Calculated properties

Calculations on YOS (Cmce) (at 300 K) with DFT (r2SCAN) yield a frequency below which heat is carried (50%) of 96 cm-1 and a frequency below which heat is carried (90%) of 356 cm-1.
With DFT (r2SCAN), we obtain for Y3Rh2Si2 (Pbcm) a hydrostatic bulk modulus of 100 GPa.
Calculations on AuZn2 (I4/mmm) with DFT (r2SCAN) yield an interband ε2 (3 eV) of 13 and an interband ε2 (5 eV) of 4.1.
Calculations on MgNiSiO4 olivine with r2SCAN+U yield a bulk over shear modulus of 1.76, a longitudinal sound speed of 8.02 km/s, a transverse sound speed of 4.56 km/s, a mean sound speed of 5.07 km/s, a Debye temperature of 696 K and a minimum lattice thermal conductivity of 2.0 W/(m K).
With DFT (r2SCAN), we obtain for Mg2AuCu3 (R-3m) a density of states within about 0.2 eV of the Fermi level of 0.414 states/eV per atom, a Drude plasma energy (mean over directions) of 6.769 eV, a Drude plasma energy (in the basal plane) of 6.844 eV, a Drude plasma energy (along c) of 6.617 eV, a resistivity times mean free path, ρλ (mean over directions) of 9.268 10⁻¹⁶ Ω m² and a resistivity times mean free path, ρλ (in the basal plane) of 9.237 10⁻¹⁶ Ω m².
Calculations on the CaAg(010) (Cmcm)/Y2BiO2(101) (I4/mmm) interface with r2SCAN+rVV10 yield a work of separation of 1.32 J/m², a shortest distance across of 2.26 Å and a contact potential of -0.75 eV.
Calculations on v_Mg in clinoenstatite (magnesium metasilicate) (site 4e at 0.24 0.01 0.46) with r2SCAN with HSE06 band edges yield a transition level above valence band (-1/-2) of 2.87 eV and a transition level below conduction band (-1/-2) of 3.85 eV.
With r2SCAN+rVV10 with HSE06 band edges, we obtain for F_Se in BaHgSe2 (Pmc2_1) (site 2b at 0.5 0.02 0.28, in the growth that favours it most) a formation energy with Fermi level at valence band top (charge +1) of 0.27 eV, a formation energy with Fermi level at valence band top (charge 0) of 1.56 eV and a formation energy with Fermi level at valence band top (charge -1) of 2.40 eV.
Calculations on VOSe (P3m1) with r2SCAN+rVV10 yield a unscreened plasma energy of free electrons of 2.65 eV, a least unscreened plasma energy over polarisations of 0.96 eV, a lowest plasmon of 19.14 eV, a sunlight absorbed by an opaque piece of 58 %, a daylight through a 10 nm film of 42 % and a width of hyperbolic range of 0.00 eV.
Calculations on MgMnRhPt (F-43m) with DFT (PBEsol) yield an elastic constant C12 of 129.4 GPa, an elastic constant C44 of 105.3 GPa, a largest spin moment on one atom of 3.613 μB, a Poisson's ratio (Hill average) of 0.295, a longitudinal speed of sound in a polycrystal of 4.886 km/s and a transverse speed of sound in a polycrystal of 2.633 km/s.
With DFT (r2SCAN), we obtain for the (0001) surface of Li2Pt3As (R-3m) (remark: on (0001), S next to Li, H to Pt) a barrier to splitting adsorbed H2S in r2SCAN of 0.30 eV and a transition-state energy for splitting H2S in r2SCAN of -0.2 eV.
Calculations on lanthanum oxyselenide (P6_3/mmc) (at 300 K) with DFT (r2SCAN) yield a lattice thermal conductivity (a) of 9.9 W/(m K), a lattice thermal conductivity (b) of 9.9 W/(m K) and a lattice thermal conductivity (c) of 6.6 W/(m K).